{"compound": "InGaZnO4 (indium gallium zinc oxide)", "space_group": "#10", "system": "missing Zn atom paired with Sn on the In site (VZn–SnIn), an ordered alloy", "method": "DFT-HSE06", "remark": "the host may rearrange around Sn_In–v_Zn(+1); Sn_In–v_Zn can rearrange into a lower defect; the host may rearrange around v_Zn(0)", "complex binding energy for Sn_In⁺¹ + v_Zn⁰ ⇌ (Sn_In–v_Zn)⁺¹ (> 0 is attractive) [eV]": 0.08}
{"compound": "low quartz (SiO2)", "system": "Li at an interstitial site paired with N on the O site (Li_i–N_O)", "method": "DFT-HSE06", "remark": "the host may rearrange around N_O–Li_i(-2); some electrons of N_O–Li_i(-2) may be the host's own; the host may rearrange around Li_i(-1)", "complex binding energy for N_O⁻¹ + Li_i⁻¹ ⇌ (N_O–Li_i)⁻² (> 0 is attractive) [eV]": -0.11}
{"compound": "diamond-cubic Ge", "space_group": "#227", "system": "F at an interstitial site paired with a Bi substitutional (F_i–Bi_Ge)", "method": "DFT-HSE06", "complex binding energy for E_F at the VBM (> 0 is attractive) [eV]": 0.25, "complex binding energy for E_F at midgap (> 0 is attractive) [eV]": 0.49, "complex binding energy for E_F at the CBM (> 0 is attractive) [eV]": 0.49, "complex binding energy for neutral pair from neutral constituents (> 0 is attractive) [eV]": 1.24}
{"compound": "cassiterite (SnO2)", "system": "missing Sn atom paired with a missing O atom (VSn–VO)", "method": "DFT-HSE06", "remark": "v_O–v_Sn(+2) can rearrange into a lower defect; the host may rearrange around v_O–v_Sn(+2); a lower state of v_O–v_Sn(+2) may be missing; v_O–v_Sn can rearrange into a lower defect; v_Sn(0) can rearrange into a lower defect; the host may rearrange around v_Sn(0); v_Sn can rearrange into a lower defect", "complex binding energy for E_F at the VBM (> 0 is attractive) [eV]": 2.17}
{"compound": "monoclinic ZrO2", "space_group": "#14", "system": "H at an interstitial site paired with N on the O site (H_i–N_O)", "method": "DFT-HSE06", "remark": "N_O–H_i(+6) may not be converged", "complex binding energy for Fermi level at the host's own trapped hole's level (> 0 is attractive) [eV]": -0.58}
{"compound": "o-HfO2", "space_group": "#29", "system": "H at an interstitial site paired with a missing Hf atom (H_i–v_Hf)", "method": "DFT-HSE06", "remark": "the host may rearrange around v_Hf–H_i(+2); a lower state of v_Hf–H_i(+2) may be missing; v_Hf(0) can rearrange into a lower defect; the host may rearrange around v_Hf(0); v_Hf can rearrange into a lower defect", "complex binding energy for v_Hf⁰ + H_i⁺¹ + h⁺ ⇌ (v_Hf–H_i)⁺² (> 0 is attractive) [eV]": 1.64}
{"compound": "HfZrO4", "space_group": "Pc", "system": "vacancy of Hf next to a vacancy of O, an ordered alloy", "method": "DFT-HSE06", "remark": "v_Hf–v_O(-4) may not be converged; v_Hf can rearrange into a lower defect", "complex binding energy for v_Hf⁻⁴ + v_O⁰ ⇌ (v_Hf–v_O)⁻⁴ (> 0 is attractive) [eV]": 0.27}
{"compound": "wurtzite GaN", "space_group": "#186", "system": "N interstitial paired with Fe on the Ga site (N_i–Fe_Ga)", "method": "DFT-HSE06", "complex binding energy for E_F at the VBM (> 0 is attractive) [eV]": 0.56, "complex binding energy for E_F at midgap (> 0 is attractive) [eV]": 0.65, "complex binding energy for E_F at the CBM (> 0 is attractive) [eV]": 0.60, "complex binding energy for neutral pair from neutral constituents (> 0 is attractive) [eV]": 1.05}
{"compound": "A-La2O3", "system": "missing La atom paired with F on the O site (VLa–FO)", "method": "DFT-HSE06", "remark": "F_O–v_La can rearrange into a lower defect", "complex binding energy for F_O⁺¹ + v_La⁻³ ⇌ (F_O–v_La)⁻² (> 0 is attractive) [eV]": 0.62, "complex binding energy for F_O⁻¹ + v_La⁻³ ⇌ (F_O–v_La)⁻⁴ (> 0 is attractive) [eV]": 0.19}
{"compound": "cubic Y2O3", "system": "H at an interstitial site paired with Ge on the Y site (H_i–Ge_Y)", "method": "DFT-r2SCAN", "complex binding energy for Ge_Y⁺¹ + H_i⁺¹ ⇌ (Ge_Y–H_i)⁺² (> 0 is attractive) [eV]": 0.29, "complex binding energy for Ge_Y⁺¹ + H_i⁻¹ ⇌ (Ge_Y–H_i)⁰ (> 0 is attractive) [eV]": 0.64, "complex binding energy for Ge_Y⁻¹ + H_i⁻¹ ⇌ (Ge_Y–H_i)⁻² (> 0 is attractive) [eV]": -0.10}
{"compound": "zinc-blende AlAs", "space_group": "#216", "system": "Be on the Al site paired with Be on the Al site (BeAl–BeAl)", "method": "DFT-HSE06", "complex binding energy for Be_Al⁻¹ + Be_Al⁻¹ + 2 h⁺ ⇌ (Be_Al–Be_Al)⁰ (> 0 is attractive) [eV]": 0.34, "complex binding energy for Be_Al⁻¹ + Be_Al⁻¹ + h⁺ ⇌ (Be_Al–Be_Al)⁻¹ (> 0 is attractive) [eV]": 0.01, "complex binding energy for Be_Al⁻¹ + Be_Al⁻¹ ⇌ (Be_Al–Be_Al)⁻² (> 0 is attractive) [eV]": -0.40}
{"compound": "beta-Ga2O3", "space_group": "C2/m", "system": "Ge on Ga's site next to a vacancy of Ga", "method": "DFT-r2SCAN", "remark": "the host may rearrange around Ge_Ga–v_Ga(+1); v_Ga can rearrange into a lower defect", "complex binding energy for Ge_Ga⁺¹ + v_Ga⁰ ⇌ (Ge_Ga–v_Ga)⁺¹ (> 0 is attractive) [eV]": 0.20}
{"compound": "h-BN", "system": "N-on-B antisite defect paired with C on the B site (NB–CB)", "method": "DFT-HSE06", "remark": "N_B(+2) may not be converged", "complex binding energy for E_F at the VBM (> 0 is attractive) [eV]": -1.80}
{"compound": "cubic Sc2O3", "system": "Mg on the Sc site paired with F on the O site (MgSc–FO)", "method": "PBE0", "complex binding energy for F_O⁺¹ + Mg_Sc⁰ ⇌ (F_O–Mg_Sc)⁺¹ (> 0 is attractive) [eV]": 0.26, "complex binding energy for F_O⁺¹ + Mg_Sc⁻¹ ⇌ (F_O–Mg_Sc)⁰ (> 0 is attractive) [eV]": 0.52}
{"compound": "zinc-blende InP", "space_group": "F-43m", "system": "S on P's site next to a vacancy of P", "method": "DFT-HSE06", "complex binding energy for E_F at the VBM (> 0 is attractive) [eV]": -0.66, "complex binding energy for E_F at midgap (> 0 is attractive) [eV]": -0.09}
{"compound": "diamond cubic Si", "space_group": "#227", "system": "Al substitutional paired with an Al substitutional (AlSi–AlSi)", "method": "DFT-HSE06", "complex binding energy for E_F at the VBM (> 0 is attractive) [eV]": 0.67, "complex binding energy for E_F at midgap (> 0 is attractive) [eV]": -0.37, "complex binding energy for E_F at the CBM (> 0 is attractive) [eV]": -0.83, "complex binding energy for neutral pair from neutral constituents (> 0 is attractive) [eV]": 0.67}
{"compound": "fluorite CaF2", "system": "Y on the Ca site paired with Y on the Ca site (YCa–YCa)", "method": "DFT-r2SCAN", "complex binding energy for Y_Ca⁺¹ + Y_Ca⁺¹ ⇌ (Y_Ca–Y_Ca)⁺² (> 0 is attractive) [eV]": -0.51}
{"compound": "bixbyite In2O3", "system": "Mg on the In site paired with Mg on the In site (MgIn–MgIn)", "method": "DFT-HSE06", "complex binding energy for Mg_In⁰ + Mg_In⁰ ⇌ (Mg_In–Mg_In)⁰ (> 0 is attractive) [eV]": 1.37, "complex binding energy for Mg_In⁻¹ + Mg_In⁻¹ ⇌ (Mg_In–Mg_In)⁻² (> 0 is attractive) [eV]": -0.43}
{"compound": "alpha-Al2O3", "space_group": "R-3c", "system": "Mg on Al's site next to a vacancy of O", "method": "PBE0", "complex binding energy for Mg_Al⁻¹ + v_O⁺² ⇌ (Mg_Al–v_O)⁺¹ (> 0 is attractive) [eV]": 1.24, "complex binding energy for Mg_Al⁻¹ + v_O⁺¹ ⇌ (Mg_Al–v_O)⁰ (> 0 is attractive) [eV]": 0.79, "complex binding energy for Mg_Al⁻¹ + v_O⁰ ⇌ (Mg_Al–v_O)⁻¹ (> 0 is attractive) [eV]": 0.19}
{"compound": "α-SnO", "system": "H at an interstitial site paired with Na on the Sn site (H_i–Na_Sn)", "method": "DFT-HSE06", "complex binding energy for E_F at the VBM (> 0 is attractive) [eV]": 0.57, "complex binding energy for E_F at midgap (> 0 is attractive) [eV]": 0.57, "complex binding energy for E_F at the CBM (> 0 is attractive) [eV]": 0.57, "complex binding energy for neutral pair from neutral constituents (> 0 is attractive) [eV]": 1.19}
{"compound": "wurtzite AlN", "system": "H at an interstitial site paired with Li on the Al site (H_i–Li_Al)", "method": "DFT-r2SCAN", "complex binding energy for Li_Al⁰ + H_i⁺¹ ⇌ (Li_Al–H_i)⁺¹ (> 0 is attractive) [eV]": 1.43, "complex binding energy for Li_Al⁻¹ + H_i⁺¹ ⇌ (Li_Al–H_i)⁰ (> 0 is attractive) [eV]": 1.97, "complex binding energy for Li_Al⁻² + H_i⁺¹ ⇌ (Li_Al–H_i)⁻¹ (> 0 is attractive) [eV]": 2.73, "complex binding energy for Li_Al⁻² + H_i⁻¹ ⇌ (Li_Al–H_i)⁻³ (> 0 is attractive) [eV]": -0.85}
{"compound": "zinc-blende ZnTe", "system": "missing Te atom paired with N on the Te site (VTe–NTe)", "method": "DFT-HSE06", "remark": "the host may rearrange around N_Te–v_Te(-1); N_Te–v_Te can rearrange into a lower defect; v_Te can rearrange into a lower defect", "complex binding energy for E_F at the CBM (> 0 is attractive) [eV]": 0.34}
{"compound": "Si2N2O", "space_group": "Cmc21", "system": "B on Si's site next to P on Si's site", "method": "PBE0", "remark": "some electrons of B_Si–P_Si(-4) may be the host's own; B_Si–P_Si(-4) may not be converged; the host may rearrange around B_Si–P_Si(-4); some electrons of P_Si(-3) may be the host's own", "complex binding energy for B_Si⁻¹ + P_Si⁻³ ⇌ (B_Si–P_Si)⁻⁴ (> 0 is attractive) [eV]": -1.16}
{"compound": "zircon-type HfSiO4", "system": "H at an interstitial site paired with a missing Hf atom (H_i–v_Hf)", "method": "DFT-HSE06", "remark": "the host may rearrange around v_Hf–H_i(+2); the host may rearrange around v_Hf(+1)", "complex binding energy for v_Hf⁺¹ + H_i⁺¹ ⇌ (v_Hf–H_i)⁺² (> 0 is attractive) [eV]": 1.54}
{"compound": "CuAu-type In0.5Ga0.5As", "system": "Si on the In site paired with S on the As site (SiIn–SAs), an ordered alloy", "method": "DFT-HSE06", "complex binding energy for S_As⁺¹ + Si_In⁺¹ ⇌ (S_As–Si_In)⁺² (> 0 is attractive) [eV]": -0.65}
{"compound": "4H-SiC", "system": "P on the Si site paired with P on the Si site (PSi–PSi)", "method": "DFT-HSE06", "complex binding energy for E_F at the VBM (> 0 is attractive) [eV]": -0.51, "complex binding energy for E_F at midgap (> 0 is attractive) [eV]": -0.51, "complex binding energy for E_F at the CBM (> 0 is attractive) [eV]": -0.09, "complex binding energy for neutral pair from neutral constituents (> 0 is attractive) [eV]": -0.09}
{"compound": "rhombohedral perovskite LaAlO3", "system": "missing O atom paired with a missing Al atom (VO–VAl)", "method": "PBE0", "remark": "the host may rearrange around v_Al–v_O(+3); the host may rearrange around v_Al(+1); a level of v_Al–v_O may be missing", "complex binding energy for v_Al⁺¹ + v_O⁺² ⇌ (v_Al–v_O)⁺³ (> 0 is attractive) [eV]": 1.40}